First-principles data

Ta$_{5}$AgIn$_{4}$ (No. 123) by PET-OMat-S (machine-learned potential) → elastic constant C11 285.0 GPa, elastic constant C12 39.57 GPa, elastic constant C13 102.0 GPa, elastic constant C33 182.6 GPa, elastic constant C44 72.19 GPa
Ba$_{2}$RuBO$_{6}$ (No. 225) by GGA-PBEsol (remark: not the ground state; doubtful) → elastic constant C11 -2076 GPa, elastic constant C12 1306 GPa, elastic constant C44 147.3 GPa